DFT results

willemite (zinc silicate) by r2SCAN meta-GGA -> rms displacement at 298 K (Zn, c) 0.081 Å, rms displacement at 298 K (Zn, perpendicular to c) 0.090 Å, rms displacement at 298 K (Si, c) 0.068 Å, rms displacement at 298 K (Si, perpendicular to c) 0.076 Å, rms displacement at 298 K (O, c) 0.087 Å, rms displacement at 298 K (O, perpendicular to c) 0.099 Å
Li4TiO4 (space group Cmcm) by r2SCAN meta-GGA -> rms displacement at 298 K (O, a) 0.088 Å, rms displacement at 298 K (O, b) 0.087 Å, rms displacement at 298 K (O, c) 0.082 Å
AgNa2Sb (space group Cmcm, no. 63) by r2SCAN+rVV10 -> rms displacement at 298 K (Na, a) 0.150 Å, rms displacement at 298 K (Na, b) 0.180 Å, rms displacement at 298 K (Na, c) 0.159 Å, rms displacement at 298 K (Ag, a) 0.175 Å, rms displacement at 298 K (Ag, b) 0.134 Å, rms displacement at 298 K (Ag, c) 0.117 Å
Ba3Sb2P (space group P-62m, no. 189) by r2SCAN+rVV10 -> rms displacement at 298 K (Ba, c) 0.115 Å, rms displacement at 298 K (Ba, perpendicular to c) 0.113 Å, rms displacement at 298 K (Sb, c) 0.111 Å, rms displacement at 298 K (Sb, perpendicular to c) 0.121 Å, rms displacement at 298 K (P, c) 0.105 Å, rms displacement at 298 K (P, perpendicular to c) 0.122 Å
Dy2Na2B2TeO10 (space group P21/c, no. 14) by r2SCAN meta-GGA -> rms displacement at 298 K (Na, a) 0.122 Å, rms displacement at 298 K (Na, b) 0.119 Å, rms displacement at 298 K (Na, c) 0.146 Å, rms displacement at 298 K (Dy, a) 0.068 Å, rms displacement at 298 K (Dy, b) 0.064 Å, rms displacement at 298 K (Dy, c) 0.063 Å
magnesium cobalt hydride (Mg2CoH5) (space group P4/nmm, no. 129) by r2SCAN meta-GGA -> rms displacement at 298 K (Mg, c) 0.095 Å, rms displacement at 298 K (Mg, perpendicular to c) 0.092 Å, rms displacement at 298 K (Co, c) 0.069 Å, rms displacement at 298 K (Co, perpendicular to c) 0.068 Å, rms displacement at 298 K (H, c) 0.181 Å, rms displacement at 298 K (H, perpendicular to c) 0.149 Å
α-dibismuth trimolybdenum dodecaoxide by r2SCAN meta-GGA -> rms displacement at 298 K (O, a) 0.114 Å, rms displacement at 298 K (O, b) 0.105 Å, rms displacement at 298 K (O, c) 0.122 Å
Sn3Zr5Se (space group P63/mcm, no. 193) by r2SCAN meta-GGA -> rms displacement at 298 K (Zr, c) 0.076 Å, rms displacement at 298 K (Zr, perpendicular to c) 0.069 Å, rms displacement at 298 K (Sn, c) 0.082 Å, rms displacement at 298 K (Sn, perpendicular to c) 0.067 Å, rms displacement at 298 K (Se, c) 0.061 Å, rms displacement at 298 K (Se, perpendicular to c) 0.081 Å
LiSiON (space group Pca21, no. 29) by r2SCAN meta-GGA -> rms displacement at 298 K (Li, a) 0.103 Å, rms displacement at 298 K (Li, b) 0.100 Å, rms displacement at 298 K (Li, c) 0.113 Å, rms displacement at 298 K (Si, a) 0.055 Å, rms displacement at 298 K (Si, b) 0.060 Å, rms displacement at 298 K (Si, c) 0.054 Å
CoCaTeO6 (space group C2, no. 5) by r2SCAN+U -> rms displacement at 298 K (Ca, a) 0.087 Å, rms displacement at 298 K (Ca, b) 0.087 Å, rms displacement at 298 K (Ca, c) 0.074 Å, rms displacement at 298 K (Co, a) 0.056 Å, rms displacement at 298 K (Co, b) 0.057 Å, rms displacement at 298 K (Co, c) 0.071 Å
cobalt hydroxybromide (Co2(OH)3Br) (space group C2/m, no. 12) by r2SCAN+U -> rms displacement at 298 K (Co, a) 0.095 Å, rms displacement at 298 K (Co, b) 0.096 Å, rms displacement at 298 K (Co, c) 0.096 Å, rms displacement at 298 K (O, a) 0.104 Å, rms displacement at 298 K (O, b) 0.098 Å, rms displacement at 298 K (O, c) 0.102 Å
double perovskite OsSm2LiO6 by r2SCAN meta-GGA -> rms displacement at 298 K (Li, a) 0.123 Å, rms displacement at 298 K (Li, b) 0.135 Å, rms displacement at 298 K (Li, c) 0.108 Å, rms displacement at 298 K (Sm, a) 0.076 Å, rms displacement at 298 K (Sm, b) 0.068 Å, rms displacement at 298 K (Sm, c) 0.072 Å
NbCa2N3 (space group Cmc21, no. 36) by r2SCAN meta-GGA -> rms displacement at 298 K (N, a) 0.085 Å, rms displacement at 298 K (N, b) 0.082 Å, rms displacement at 298 K (N, c) 0.092 Å
CaNi2Si2 (space group I4/mmm) by r2SCAN meta-GGA -> rms displacement at 298 K (Ca, c) 0.081 Å, rms displacement at 298 K (Ca, perpendicular to c) 0.077 Å, rms displacement at 298 K (Ni, c) 0.074 Å, rms displacement at 298 K (Ni, perpendicular to c) 0.082 Å, rms displacement at 298 K (Si, c) 0.082 Å, rms displacement at 298 K (Si, perpendicular to c) 0.075 Å
Gd2NBr3 (space group P-1, no. 2) by r2SCAN+rVV10 -> rms displacement at 298 K (Br, a) 0.143 Å, rms displacement at 298 K (Br, b) 0.121 Å, rms displacement at 298 K (Br, c) 0.129 Å
BaSnTeO6 (space group P-31c) by r2SCAN meta-GGA -> rms displacement at 298 K (O, c) 0.100 Å, rms displacement at 298 K (O, perpendicular to c) 0.093 Å